Computed values

We ran DFT (r2SCAN) on RuBiO$_{3}$F$_{2}$ in C2/c and found that its volume of the unit cell is 390.9 Å³ and its number of formula units Z is 4.

When PdSBr in C2/m is calculated with optB86b-vdW, the volume of the unit cell (Z = 4) is 273.7 Å³.

When GaAlO3 in P21/m is calculated with DFT (r2SCAN), the volume of the unit cell (Z = 2) is 106.4 Å³.

When InSc$_{2}$N$_{3}$ in P-3m1 is calculated with DFT-PBE, the volume of the unit cell is 144.3 Å³ and the number of formula units Z is 2.

We ran DFT (r2SCAN) on Cs10Zr5AsF27 in Cm and found that its volume of the unit cell is 1816 Å³ and its number of formula units Z is 2.

When Sn3Si4Ge7 in R3m is calculated with DFT (r2SCAN), the volume of the unit cell (hexagonal axes) is 1024 Å³, the number of atoms in the cell is 42 and the volume per atom is 24.38 Å³.

We ran PET-OMat-S (machine-learned potential) on Ga$_{2}$Pd$_{2}$NbZr in Pm and found that its volume of the unit cell is 99.53 Å³ and its number of atoms in the cell is 6.

We ran rev-vdW-DF2 on NbZr$_{3}$C$_{2}$N$_{2}$ in P-6m2 and found that its volume of the unit cell (Z = 1) is 95.94 Å³ and its volume per atom is 11.99 Å³.

When monoclinic Pb₆SeSTe₄ in C2/m, no. 12 is calculated with DFT-PBEsol, the volume of the unit cell (Z = 2) is 747.2 Å³.

When Sn in P63/mmc is calculated with DFT (r2SCAN), the volume of the unit cell (4 atoms) is 109.1 Å³.

When GaInSrS$_{4}$ in I222 is calculated with DFT (r2SCAN), the volume of the unit cell (14 atoms) is 350.5 Å³ and the volume per atom is 25.03 Å³.

When SiAsS in P-1 is calculated with rev-vdW-DF2, the volume of the unit cell is 138.4 Å³ and the number of formula units Z is 2.

When Al$_{2}$MgTe$_{4}$ in R-3m is calculated with optB88-vdW, the volume of the unit cell (hexagonal axes, 21 atoms) is 663.6 Å³.

When GaBAs$_{2}$ in P-6m2 is calculated with rev-vdW-DF2, the volume of the unit cell is 93.62 Å³ and the number of atoms in the cell is 4.

We ran DFT (r2SCAN) on Ba2ErNbO6 in I4/m and found that its volume of the unit cell is 298.0 Å³ and its number of atoms in the cell is 20.

When Lu4PdPtN4 in Cmmm is calculated with DFT-PBEsol, the volume of the unit cell (20 atoms) is 274.7 Å³.

When ScY2AlO6 in Cm is calculated with MACE-MPA-0 (machine-learned potential), the volume of the unit cell is 283.7 Å³, the number of atoms in the cell is 20 and the volume per atom is 14.18 Å³.

We ran B3LYP on perovskite barium zirconium trisulfide and found that its volume of the unit cell is 519.0 Å³ and its number of formula units Z is 4.

We ran r²SCAN+D4 on Te (tellurium) in R-3m and found that its volume of the unit cell (hexagonal axes, 3 atoms) is 95.79 Å³.

When CaGeSi in R3m is calculated with DFT (r2SCAN), the volume of the unit cell (hexagonal axes, 9 atoms) is 208.0 Å³ and the volume per atom is 23.11 Å³.

We ran r²SCAN+D3(BJ) on beta-mercury(I) molybdate in P2$_{1}$/c and found that its volume of the unit cell (Z = 4) is 492.8 Å³ and its volume per atom is 17.60 Å³.

We ran SevenNet-0 (machine-learned potential) on CrNi2Al in P42/mmc and found that its volume of the unit cell (Z = 4) is 193.1 Å³ and its volume per atom is 12.07 Å³.

We ran DFT-PBEsol on Ag$_{2}$Pt$_{7}$ in P-31m and found that its volume of the unit cell is 137.5 Å³, its number of atoms in the cell is 9 and its volume per atom is 15.27 Å³.

When Ni$_{2}$LaP$_{2}$ in I4/mmm is calculated with PET-OMAD-S (machine-learned potential), the volume of the unit cell (10 atoms) is 149.2 Å³.